First-principles data

Task: estimate the PBEsol+DMFT result for hexagonal cobalt cyanamide (CoCN2) (P6₃/mmc) (-1% biaxial strain in the (0001) plane).
Answer: Sommerfeld coefficient γ 5.152 mJ/(mol K²)

Task: estimate the PBEsol+DMFT result for tetragonal LaIrFeB₂ (I4̄m2).
Answer: Sommerfeld coefficient γ 3.980 mJ/(mol K²)

Q: What does PBEsol+DMFT give for orthorhombic ordered W₀.₇₅Mo₀.₂₅C (Pmm2)?
A: The Sommerfeld coefficient γ is 0.792 mJ/(mol K²).

Q: What does PBEsol+DMFT give for orthorhombic Ta₂MoN₃(010) (Pmc2₁) (8.9 Å film)?
A: The Sommerfeld coefficient γ is 11.844 mJ/(mol K²).

Task: estimate the PBEsol+DMFT result for monoclinic ordered Mg₀.₅Zn₁.₅Rh(010) (P2₁/m) (6.0 Å film).
Answer: Sommerfeld coefficient γ 3.393 mJ/(mol K²)

Task: estimate the PBEsol+DMFT result for the (11-20) surface of ScNbC2 (P63/mmc) (4.8 Å film).
Answer: Sommerfeld coefficient γ 5.288 mJ/(mol K²)

Q: What does PBEsol+DMFT give for hexagonal MgNi₂Te₃ (P6₃22)?
A: The Sommerfeld coefficient γ is 12.018 mJ/(mol K²).

Task: estimate the PBEsol+DMFT result for tetragonal NiCu₂Al (P4/mmm).
Answer: Sommerfeld coefficient γ 5.396 mJ/(mol K²)

Q: What does PBEsol+DMFT give for L1₂-ordered Pd₃Ag?
A: The Sommerfeld coefficient γ is 12.276 mJ/(mol K²).

Task: estimate the PBEsol+DMFT result for rhombohedral ZrTi₂Se₆ (R3̄).
Answer: Sommerfeld coefficient γ 1.926 mJ/(mol K²)

Q: What does PBEsol+DMFT give for rhombohedral RhCo₂NiAl₄ (R3̄m)?
A: The Sommerfeld coefficient γ is 29.592 mJ/(mol K²).

Task: estimate the PBEsol+DMFT result for orthorhombic Ta₂Ru (Fmmm).
Answer: Sommerfeld coefficient γ 9.033 mJ/(mol K²)

Task: estimate the PBEsol+DMFT result for zinc-blende cobalt mononitride (CoN) (-2% biaxial strain in the (110) plane).
Answer: Sommerfeld coefficient γ 4.980 mJ/(mol K²)

Q: What does PBEsol+DMFT give for Zr2TiPd2In3 (Amm2)?
A: The Sommerfeld coefficient γ is 25.152 mJ/(mol K²).

Task: estimate the PBEsol+DMFT result for tetragonal WCr(001) (P4/nmm) (6.0 Å film).
Answer: Sommerfeld coefficient γ 7.986 mJ/(mol K²)

Q: What does PBEsol+DMFT give for tetragonal Hf₂Ir₂Co₂InZn (P4̄m2)?
A: The Sommerfeld coefficient γ is 30.664 mJ/(mol K²).

Q: What does PBEsol+DMFT give for monoclinic CoInNi₄ (Pm)?
A: The Sommerfeld coefficient γ is 92.22 mJ/(mol K²).

Task: estimate the PBEsol+DMFT result for trigonal Pb₂TiS₃Se₃ (P3m1).
Answer: Sommerfeld coefficient γ 2.430 mJ/(mol K²)

Q: What does PBEsol+DMFT give for rhombohedral Ti₂Co₃Al₂ (R3m)?
A: The Sommerfeld coefficient γ is 40.957 mJ/(mol K²).

Q: What does PBEsol+DMFT give for monoclinic NiPt₅Cu₄Ga₂ (C2/m)?
A: The Sommerfeld coefficient γ is 11.96 mJ/(mol K²).

Q: What does PBEsol+DMFT give for monoclinic MnB₃ (C2/m)?
A: The Sommerfeld coefficient γ is 18.772 mJ/(mol K²).

Q: What does PBEsol+DMFT give for WC-type vanadium(III) nitride (VN)?
A: The Sommerfeld coefficient γ is 0.516 mJ/(mol K²).
In experiments on VN (B1, Fm-3m), the Sommerfeld coefficient is 8.6 mJ/(mol K²) (low-temperature specific heat).

Q: What does PBEsol+DMFT give for rhombohedral LaFe₂Si(112̄0) (R3̄m) (4.0 Å film)?
A: The Sommerfeld coefficient γ is 136.04 mJ/(mol K²).

Task: estimate the PBEsol+DMFT result for tetragonal iron diantimonide (FeSb2) (I4/mcm).
Answer: Sommerfeld coefficient γ 63.90 mJ/(mol K²)